{"formula": "monoclinic ordered Mg0.125Zn0.875O", "sg": "Cm", "case": "native O interstitial (O_i)", "xc": "HSE06", "transition level above valence band (+1/0) [eV]": 0.52, "transition level below conduction band (+1/0) [eV]": 2.30, "transition level above valence band (0/-2) [eV]": 2.73, "transition level below conduction band (0/-2) [eV]": 0.09}
{"formula": "fingerite (Cu11V6O26)", "xc": "r2SCAN", "energy above hull [meV/atom]": 10, "cohesive energy [eV/atom]": 4.98, "density [g/cm³]": 4.82, "measured": "density 4.776 g/cm³ (fingerite, from X-ray cell)"}